Simulation summary

Calculations on intermetallic Pd$_{6}$AuSn$_{2}$ in #12 with r2SCAN meta-GGA yield an electrons per atom (filled shells, Sn 5p) of 2.6 and a band centre from the Fermi level (filled shells, Sn 5p) of -4.01 eV.
With r2SCAN meta-GGA, we obtain for K$_{2}$Li$_{2}$P$_{2}$O$_{7}$ in #15 an electrons per atom (filled shells, K 3p) of 6.0, a band centre from the valence band top (filled shells, K 3p) of -11.15 eV, an electrons per atom (filled shells, P 3p) of 1.1, a band centre from the valence band top (filled shells, P 3p) of -4.74 eV, an electrons per atom (filled shells, O 2p) of 5.1 and a band centre from the valence band top (filled shells, O 2p) of -2.38 eV.
Calculations on intermetallic Ta$_{2}$Co in #140 with r2SCAN meta-GGA yield an electrons per atom (filled shells, Ta 5d) of 4.0, a band centre from the Fermi level (filled shells, Ta 5d) of -2.26 eV, an electrons per atom (filled shells, Co 3d) of 7.8 and a band centre from the Fermi level (filled shells, Co 3d) of -2.19 eV.
Calculations on C$_{14}$H$_{12}$CdO$_{8}$S in #13 with r2SCAN+rVV10 yield an electrons per atom (filled shells, Cd 4d) of 10, a band centre from the valence band top (filled shells, Cd 4d) of -6.09 eV, an electrons per atom (filled shells, H 1s) of 0.6, a band centre from the valence band top (filled shells, H 1s) of -5.47 eV, an electrons per atom (filled shells, C 2p) of 2.7 and a band centre from the valence band top (filled shells, C 2p) of -4.12 eV.
Calculations on C$_{12}$H$_{14}$ClNO$_{2}$S in #2 with r2SCAN+rVV10 yield an electrons per atom (filled shells, N 2p) of 3.8, a band centre from the valence band top (filled shells, N 2p) of -3.20 eV, an electrons per atom (filled shells, S 3p) of 3.9, a band centre from the valence band top (filled shells, S 3p) of -2.34 eV, an electrons per atom (filled shells, Cl 3p) of 5.1 and a band centre from the valence band top (filled shells, Cl 3p) of -3.07 eV.
With r2SCAN meta-GGA, we obtain for intermetallic YPd$_{2}$Ga in #62 an electrons per atom (filled shells, Ga 4p) of 2.3 and a band centre from the Fermi level (filled shells, Ga 4p) of -2.89 eV.
With r2SCAN meta-GGA, we obtain for TlCrP$_{2}$S$_{7}$ in #5 an electrons per atom (filled shells, Tl 6s) of 2.0, a band centre from the valence band top (filled shells, Tl 6s) of -4.11 eV, an electrons per atom (filled shells, Tl 6p) of 0.7, an electrons per atom (filled shells, Cr 3d) of 4.7, a band centre from the valence band top (filled shells, Cr 3d) of -1.79 eV and an electrons per atom (filled shells, P 3p) of 2.8.
With r2SCAN+rVV10, we obtain for Na$_{2}$SrP$_{2}$S$_{6}$·8H$_{2}$O in #15 an electrons per atom (filled shells, H 1s) of 0.4, a band centre from the valence band top (filled shells, H 1s) of -7.61 eV, an electrons per atom (filled shells, P 3p) of 2.1, a band centre from the valence band top (filled shells, P 3p) of -4.35 eV, an electrons per atom (filled shells, O 2p) of 5.0 and a band centre from the valence band top (filled shells, O 2p) of -4.88 eV.
With r2SCAN+rVV10, we obtain for KIn5Se8 in C2/m an electrons per atom (filled shells, K 3p) of 6.0, a band centre from the valence band top (filled shells, K 3p) of -13.81 eV, an electrons per atom (filled shells, In 5s) of 1.0, a band centre from the valence band top (filled shells, In 5s) of -5.59 eV, an electrons per atom (filled shells, In 5p) of 1.6 and an electrons per atom (filled shells, Se 4p) of 4.6.
Calculations on intermetallic Ba$_{3}$Al$_{2}$Bi$_{4}$ in #15 with r2SCAN+rVV10 yield an electrons per atom (filled shells, Ba 5p) of 6.0, a band centre from the valence band top (filled shells, Ba 5p) of -14.12 eV, an electrons per atom (filled shells, Al 3p) of 1.9, an electrons per atom (filled shells, Bi 6s) of 1.7, a band centre from the valence band top (filled shells, Bi 6s) of -10.63 eV and an electrons per atom (filled shells, Bi 6p) of 4.3.
Calculations on C8H18Cl4N2O4Pt in P21/c with r2SCAN+rVV10 yield an electrons per atom (filled shells, N 2p) of 3.4, a band centre from the valence band top (filled shells, N 2p) of -8.32 eV, an electrons per atom (filled shells, H 1s) of 0.6, a band centre from the valence band top (filled shells, H 1s) of -6.41 eV, an electrons per atom (filled shells, Pt 5d) of 8.6 and a band centre from the valence band top (filled shells, Pt 5d) of -1.57 eV.
Calculations on suanite (Mg$_{2}$B$_{2}$O$_{5}$) with r2SCAN meta-GGA yield an electrons per atom (filled shells, B 2p) of 1.1, a band centre from the valence band top (filled shells, B 2p) of -4.53 eV, an electrons per atom (filled shells, O 2p) of 5.1 and a band centre from the valence band top (filled shells, O 2p) of -2.71 eV.
With r2SCAN meta-GGA, we obtain for the barium cobalt silver phosphide BaCoAgP in #129 an electrons per atom (filled shells, P 3p) of 4.1 and a band centre from the Fermi level (filled shells, P 3p) of -4.17 eV.
With r2SCAN meta-GGA, we obtain for CaCuAu4 in C2/m an electrons per atom (filled shells, Cu 3d) of 9.8, a band centre from the Fermi level (filled shells, Cu 3d) of -2.55 eV, an electrons per atom (filled shells, Au 5d) of 9.8 and a band centre from the Fermi level (filled shells, Au 5d) of -4.32 eV.
Calculations on intermetallic Sc$_{3}$Ni$_{2}$PdGa$_{3}$ in #189 with r2SCAN meta-GGA yield an electrons per atom (filled shells, Ga 4s) of 1.2, a band centre from the Fermi level (filled shells, Ga 4s) of -6.67 eV, an electrons per atom (filled shells, Ga 4p) of 2.5 and a band centre from the Fermi level (filled shells, Ga 4p) of -2.62 eV.
Calculations on intermetallic CuAu$_{14}$In in #38 with r2SCAN meta-GGA yield an electrons per atom (filled shells, Cu 3d) of 9.8, a band centre from the Fermi level (filled shells, Cu 3d) of -2.54 eV, an electrons per atom (filled shells, Au 5d) of 9.8, a band centre from the Fermi level (filled shells, Au 5d) of -4.40 eV, an electrons per atom (filled shells, In 5s) of 1.4 and a band centre from the Fermi level (filled shells, In 5s) of -6.40 eV.
Calculations on the rubidium lead niobium oxide RbPbNbO$_{4}$ in #11 with r2SCAN meta-GGA yield an electrons per atom (filled shells, Rb 4p) of 6.0, a band centre from the valence band top (filled shells, Rb 4p) of -8.63 eV, an electrons per atom (filled shells, Pb 6s) of 1.7, a band centre from the valence band top (filled shells, Pb 6s) of -5.15 eV, an electrons per atom (filled shells, Pb 6p) of 1.0 and a band centre from the valence band top (filled shells, Pb 6p) of -2.14 eV.
Calculations on YNiZn in Pnma with r2SCAN meta-GGA yield an electrons per atom (filled shells, Y 4d) of 2.4, a band centre from the Fermi level (filled shells, Y 4d) of -2.21 eV, an electrons per atom (filled shells, Ni 3d) of 9.0, a band centre from the Fermi level (filled shells, Ni 3d) of -1.80 eV, an electrons per atom (filled shells, Zn 3d) of 9.9 and a band centre from the Fermi level (filled shells, Zn 3d) of -7.23 eV.
Calculations on NaAg2RhF6 in R-3 with r2SCAN meta-GGA yield an electrons per atom (filled shells, Ag 4d) of 10, a band centre from the valence band top (filled shells, Ag 4d) of -1.23 eV, an electrons per atom (filled shells, Rh 4d) of 7.1, a band centre from the valence band top (filled shells, Rh 4d) of -1.90 eV, an electrons per atom (filled shells, F 2p) of 5.6 and a band centre from the valence band top (filled shells, F 2p) of -4.48 eV.
With r2SCAN meta-GGA, we obtain for intermetallic YPt$_{4}$Ga$_{2}$Al in #166 an electrons per atom (filled shells, Y 4d) of 1.9, a band centre from the Fermi level (filled shells, Y 4d) of -2.55 eV, an electrons per atom (filled shells, Pt 5d) of 9.0, a band centre from the Fermi level (filled shells, Pt 5d) of -3.87 eV, an electrons per atom (filled shells, Ga 4s) of 1.1 and a band centre from the Fermi level (filled shells, Ga 4s) of -7.47 eV.
With r2SCAN meta-GGA, we obtain for the scandium niobium gallium carbide Sc$_{2}$Nb$_{4}$Ga$_{3}$C$_{3}$ in #15 an electrons per atom (filled shells, Ga 4p) of 2.3, a band centre from the Fermi level (filled shells, Ga 4p) of -2.98 eV, an electrons per atom (filled shells, C 2p) of 3.2 and a band centre from the Fermi level (filled shells, C 2p) of -4.04 eV.
With r2SCAN meta-GGA, we obtain for MgAu5Sb in P4/mmm an electrons per atom (filled shells, Au 5d) of 9.7, a band centre from the Fermi level (filled shells, Au 5d) of -4.69 eV, an electrons per atom (filled shells, Sb 5s) of 1.9, a band centre from the Fermi level (filled shells, Sb 5s) of -9.32 eV, an electrons per atom (filled shells, Sb 5p) of 3.5 and a band centre from the Fermi level (filled shells, Sb 5p) of -3.65 eV.
Calculations on RbK2TiCl6 in #1 with r2SCAN+U+rVV10 yield an electrons per atom (filled shells, Rb 4p) of 6.0, a band centre from the valence band top (filled shells, Rb 4p) of -10.14 eV, an electrons per atom (filled shells, K 3p) of 6.0, a band centre from the valence band top (filled shells, K 3p) of -13.01 eV, an electrons per atom (filled shells, Ti 3d) of 2.4 and a band centre from the valence band top (filled shells, Ti 3d) of -2.50 eV.
With r2SCAN meta-GGA, we obtain for the manganese nickel silicide MnNi$_{9}$Si$_{2}$ in #123 an electrons per atom (filled shells, Mn 3d) of 5.7, a band centre from the Fermi level (filled shells, Mn 3d) of -2.67 eV, an electrons per atom (filled shells, Ni 3d) of 8.8, a band centre from the Fermi level (filled shells, Ni 3d) of -2.25 eV, an electrons per atom (filled shells, Si 3p) of 3.1 and a band centre from the Fermi level (filled shells, Si 3p) of -5.11 eV.